We ran DFT-PBEsol on orthorhombic Ru₃Mo₃Nb₂ [Cmmm] and found that its unit cell volume is 242.7 Å³, its number of formula units Z is 2 and its volume per atom is 15.17 Å³. We ran DFT (r2SCAN) on monoclinic IrCd₂Na₃O₆ [C2/m] and found that its unit cell volume (Z = 2) is 295.9 Å³. When tetragonal Bi₃S₃Te₂ [I4/mmm] is calculated with r2SCAN+D3(BJ), the unit cell volume is 856.2 Å³ and the number of atoms in the cell is 32. We ran DFT-PBE on Ca2HfSnO6 [Fm-3m] and found that its unit cell volume is 546.0 Å³ and its number of formula units Z is 4. When Be2Si3CN4 [I-4m2] is calculated with hybrid DFT (HSE06), the unit cell volume (Z = 2) is 172.4 Å³ and the volume per atom is 8.620 Å³. When monoclinic PrLa₂K₃S₆ [C2/m] is calculated with r2SCAN+rVV10, the unit cell volume (Z = 2) is 682.1 Å³. When tetragonal AgCsF₃ [I4/mcm] is calculated with DFT (LDA), the unit cell volume (Z = 4) is 326.5 Å³. We ran optB86b-vdW on Ba2Zn [I4/mmm] and found that its unit cell volume (6 atoms) is 245.7 Å³.